compound & symmetry & method & result \\
\hline
LaPd2Ge2 & I4/mmm & r2SCAN & unit cell volume 194.6 Å³; number of formula units Z 2; volume per atom 19.46 Å³ \\
RuAl5 & P-3m1 & LDA & volume of the unit cell 90.66 Å³; number of atoms in the cell 6; volume per atom 15.11 Å³ \\
TiTa2B4 & Immm & PBEsol & volume of the unit cell 139.4 Å³; number of formula units Z 2; volume per atom 9.959 Å³ \\
PdPtSn2 & P-3m1 & r2SCAN & unit cell volume 80.92 Å³; number of formula units Z 1; volume per atom 20.23 Å³ \\
NbMo2S4 & C2/m & PBEsol & cell volume (Z = 2) 225.3 Å³ \\
ScSCl & Pmmn & vdW-DF3-opt2 & unit-cell volume 136.0 Å³; number of atoms in the cell 6; volume per atom 22.66 Å³ \\
MgPd5Al2 & I4/mmm & PBEsol & conventional cell volume (Z = 2) 232.0 Å³ \\
Ba3Al2Se6 & I4/mmm & PBEsol & cell volume (22 atoms) 623.1 Å³ \\
NiAgCu6 & Pmm2 & PBEsol & conventional cell volume (8 atoms) 95.40 Å³ \\
ScSeS & P-1 & LDA & volume of the unit cell 118.5 Å³; number of atoms in the cell 6; volume per atom 19.74 Å³ \\
Na2Te2AsPO10 & P1 & r2SCAN & cell volume V 219.3 Å³; number of formula units Z 1 \\
Ni4Cu9Al11 & Cmmm & r2SCAN & volume of the conventional unit cell 608.2 Å³; number of formula units Z 2 \\
PdBi & I41/amd & r2SCAN & unit cell volume (16 atoms) 346.1 Å³ \\
Mg5HgO6 & P2/m & r2SCAN & volume of the unit cell 122.6 Å³; number of formula units Z 1 \\
GeSi4C5 & I-4m2 & PBEsol & unit cell volume 212.7 Å³; number of formula units Z 2; volume per atom 10.63 Å³ \\
SnSi2O6 & C222 & MACE-MPA-0 (machine-learned potential) & unit cell volume 296.7 Å³; number of formula units Z 2 \\
rocksalt lanthanum phosphide & Fm-3m & PBE & unit-cell volume 221.6 Å³; number of atoms in the cell 8 \\
Sr2Co2O5 & Ima2 & rVV10 & cell volume V (Z = 4) 481.0 Å³; volume per atom 13.36 Å³ \\
Pd3InCu2 & P-3m1 & optB88-vdW & volume of the unit cell (Z = 1) 94.60 Å³; volume per atom 15.77 Å³ \\
SnWO5 & Amm2 & r2SCAN & cell volume V 194.9 Å³; number of atoms in the cell 14 \\
Ag2CdSnTe3S & P1 & r2SCAN & unit cell volume (Z = 1) 251.0 Å³ \\
YHTe & P63/mmc & PBE & unit-cell volume (6 atoms) 118.3 Å³; volume per atom 19.71 Å³ \\
WCoCuAl & P4mm & PET-OMat-S (machine-learned potential) & conventional cell volume (Z = 1) 51.91 Å³ \\
ikunolite (Bi4S3) & - & r²SCAN+rVV10 & conventional cell volume (hexagonal axes, Z = 3) 598.3 Å³; volume per atom 28.49 Å³ \\
PtNi4Al5 & P4/m & PET-OMat-S (machine-learned potential) & conventional cell volume (Z = 1) 125.8 Å³ \\
WOS & P4/nmm & PBEsol+U & cell volume 82.85 Å³; number of formula units Z 2 \\
HgIn4P4S & R3m & HSE06 & unit-cell volume (hexagonal axes, 30 atoms) 772.5 Å³ \\
Mg2ZnS3 & Cc & HSE06 & cell volume V 522.5 Å³; number of formula units Z 4 \\
epsilon-FeSi & P213 & SevenNet-l3i5 (machine-learned potential) & unit cell volume 88.10 Å³; number of atoms in the cell 8 \\
YFe & Cmcm & r2SCAN & unit-cell volume (8 atoms) 176.5 Å³; volume per atom 22.06 Å³ \\
NiPd & Fd-3m & r2SCAN & unit cell volume 1237 Å³; number of formula units Z 48 \\
Ca4HgO5 & C2 & r2SCAN & conventional cell volume (Z = 4) 574.4 Å³; volume per atom 14.36 Å³ \\